Fm-3m MgO(100) on Pm-3m Sr3BiN(110) by r²SCAN+rVV10 with HSE06 band edges => valence band step from Sr3BiN to MgO -4.50 eV, conduction band step from Sr3BiN to MgO 1.47 eV
C1b RhMnSb by r²SCAN => density of electronic states at εF 0.58 per eV per atom
Zn4CdSe5 (#160) by HSE06 + SOC => Sa (undoped, 900 K) -670 μV/K, undoped c-axis Seebeck coefficient at 900 K -1064 μV/K
Al7ScN8 (#8), XPS N 1s signal, reference: TiN, in space group 225 by r²SCAN => binding energy relative to the valence band maximum 394.56 eV, ΔBE -2.61 eV, initial-state contribution to the core-level shift -4.04 eV, relaxation contribution to the binding energy shift 1.43 eV